Calculated properties

Crystal & Symmetry & Method & Remark & Result \\
\hline
Gd$_3$OSc & Pm-3m, #221 & MACE-MPA-0 (machine-learned potential) & not the ground state & unit cell volume (Z = 1) 119.0 Å³ \\
zinc-blende CdS & F-43m, #216 & vdW-DF-cx & - & unit cell volume (Z = 4) 199.5 Å³ \\
GeO$_6$SiZr & P2, #3 & PET-OMat-S (machine-learned potential) & - & volume of the conventional unit cell (9 atoms) 167.3 Å³; volume per atom 18.59 Å³ \\
Hf2TiCoV4Ge4 & Amm2 & SCAN+rVV10 & - & volume of the unit cell (24 atoms) 363.3 Å³ \\
MoP$_2$ & C2/m, #12 & DFT (r2SCAN) & - & unit cell volume 175.7 Å³; number of atoms in the cell 12 \\
Bi$_3$In$_4$S$_8$Sb & R-3m, #166 & DFT (r2SCAN) & - & unit cell volume (hexagonal axes, 48 atoms) 1226 Å³ \\
LiSc$_2$Tc & Fm-3m, #225 & DFT (r2SCAN) & - & conventional cell volume (16 atoms) 283.5 Å³ \\
TiO2 & P63/mmc & DFT (r2SCAN) & - & volume of the conventional unit cell 292.2 Å³; number of atoms in the cell 12 \\
K2SrFeO4 & I-4 & r2SCAN+U & - & unit-cell volume (Z = 2) 276.0 Å³ \\
SrBiO2Br & P21/m & vdW-DF3-opt2 & - & conventional cell volume 228.6 Å³; number of formula units Z 2; volume per atom 22.86 Å³ \\
CdHg$_2$Te$_3$ & C2, #5 & PET-OMAD-S (machine-learned potential) & - & volume of the conventional unit cell 361.1 Å³; number of atoms in the cell 12; volume per atom 30.09 Å³ \\
AlGa$_3$O$_8$Zn$_2$ & R-3m, #166 & MACE-MPA-0 (machine-learned potential) & - & unit-cell volume (hexagonal axes, 42 atoms) 443.3 Å³; volume per atom 10.56 Å³ \\
GaInO$_7$Zn$_4$ & P6$_3$/mmc, #194 & DFT (PBE) & - & conventional cell volume (Z = 2) 320.5 Å³ \\
RuAg & Pm-3m & hybrid DFT (HSE06) & - & unit cell volume (Z = 1) 30.26 Å³ \\
Al$_5$IrTi$_4$ & P4/mmm, #123 & BEEF-vdW & - & unit-cell volume (Z = 1) 158.3 Å³ \\
Sr2LaBiO6 & R-3 & hybrid DFT (HSE06) & - & unit-cell volume (hexagonal axes) 480.6 Å³; number of formula units Z 3 \\